First-principles data

Ca2Pd2Ag (Immm) was studied in r²SCAN, where its phonon entropy at 50 K equals 29.5 J/(mol K), its phonon entropy at 100 K equals 81.5 J/(mol K), its phonon entropy at 200 K equals 155.5 J/(mol K), its phonon entropy at 298 K equals 202.5 J/(mol K), its phonon entropy at 600 K equals 288.5 J/(mol K) and its phonon entropy at 1000 K equals 351.5 J/(mol K).
PbCu3V2O8Cl2 (No. 72) was studied in r²SCAN, where its phonon entropy at 50 K equals 42 J/(mol K), its phonon entropy at 100 K equals 123 J/(mol K), its phonon entropy at 200 K equals 274 J/(mol K), its phonon entropy at 298 K equals 390 J/(mol K), its phonon entropy at 600 K equals 632 J/(mol K) and its phonon entropy at 1000 K equals 827 J/(mol K).
magnesium ferrite (MgFe2O4) (No. 63) was studied in r2SCAN+U, where its phonon entropy at 50 K equals 4.9 J/(mol K), its phonon entropy at 100 K equals 23.1 J/(mol K), its phonon entropy at 200 K equals 74.9 J/(mol K), its phonon entropy at 298 K equals 123.2 J/(mol K), its phonon entropy at 600 K equals 228.9 J/(mol K) and its phonon entropy at 1000 K equals 314.3 J/(mol K). In the lab, MgFe2O4 (magnesioferrite, Fd-3m) shows a standard entropy of 29.6 cal/(mol K) (298.15 K).
Within r²SCAN, MgPt5P (No. 123) is found to have a phonon entropy at 50 K of 29.4 J/(mol K), a phonon entropy at 100 K of 88.9 J/(mol K), a phonon entropy at 200 K of 183.4 J/(mol K), a phonon entropy at 298 K of 246.4 J/(mol K), a phonon entropy at 600 K of 364.7 J/(mol K) and a phonon entropy at 1000 K of 452.9 J/(mol K).
YIrSi (No. 62) was studied in r²SCAN, where its phonon entropy at 50 K equals 9.0 J/(mol K), its phonon entropy at 100 K equals 30.9 J/(mol K), its phonon entropy at 200 K equals 68.4 J/(mol K), its phonon entropy at 298 K equals 94.5 J/(mol K), its phonon entropy at 600 K equals 144.6 J/(mol K) and its phonon entropy at 1000 K equals 182.4 J/(mol K).
Within r2SCAN+rVV10, Ca(H2SO4)2(HSO4)2 (No. 2) is found to have a phonon entropy at 50 K of 68 J/(mol K), a phonon entropy at 100 K of 159 J/(mol K), a phonon entropy at 200 K of 310 J/(mol K), a phonon entropy at 298 K of 437 J/(mol K), a phonon entropy at 600 K of 740 J/(mol K) and a phonon entropy at 1000 K of 1021 J/(mol K).
IrPTe (No. 61) was studied in r²SCAN, where its phonon entropy at 50 K equals 5.7 J/(mol K), its phonon entropy at 100 K equals 23.7 J/(mol K), its phonon entropy at 200 K equals 57.9 J/(mol K), its phonon entropy at 298 K equals 83.4 J/(mol K), its phonon entropy at 600 K equals 132.6 J/(mol K) and its phonon entropy at 1000 K equals 170.4 J/(mol K).
Ca2BiO2(AsO4) (No. 36) was studied in r²SCAN, where its phonon entropy at 50 K equals 20 J/(mol K), its phonon entropy at 100 K equals 64 J/(mol K), its phonon entropy at 200 K equals 152 J/(mol K), its phonon entropy at 298 K equals 223 J/(mol K), its phonon entropy at 600 K equals 374 J/(mol K) and its phonon entropy at 1000 K equals 496 J/(mol K).
Within r²SCAN, Tm2Cu(SO4)2(TeO3)2 (No. 2) is found to have a phonon entropy at 50 K of 36 J/(mol K), a phonon entropy at 100 K of 120 J/(mol K), a phonon entropy at 200 K of 284 J/(mol K), a phonon entropy at 298 K of 418 J/(mol K), a phonon entropy at 600 K of 712 J/(mol K) and a phonon entropy at 1000 K of 960 J/(mol K).
Within r²SCAN, RbScHBP2O9 (No. 2) is found to have a phonon entropy at 50 K of 18 J/(mol K), a phonon entropy at 100 K of 61 J/(mol K), a phonon entropy at 200 K of 153 J/(mol K), a phonon entropy at 298 K of 232 J/(mol K), a phonon entropy at 600 K of 422 J/(mol K) and a phonon entropy at 1000 K of 590 J/(mol K).
Cs2CeCl6 (P-3m1) was studied in r2SCAN+rVV10, where its phonon entropy at 50 K equals 83.7 J/(mol K), its phonon entropy at 100 K equals 184.5 J/(mol K), its phonon entropy at 200 K equals 317.7 J/(mol K), its phonon entropy at 298 K equals 402.3 J/(mol K), its phonon entropy at 600 K equals 555.3 J/(mol K) and its phonon entropy at 1000 K equals 669.6 J/(mol K).
zinc(II) nitrate (Zn(NO3)2) (No. 148) was studied in r²SCAN, where its phonon entropy at 50 K equals 14.4 J/(mol K), its phonon entropy at 100 K equals 51.3 J/(mol K), its phonon entropy at 200 K equals 117.0 J/(mol K), its phonon entropy at 298 K equals 167.4 J/(mol K), its phonon entropy at 600 K equals 280.8 J/(mol K) and its phonon entropy at 1000 K equals 380.7 J/(mol K).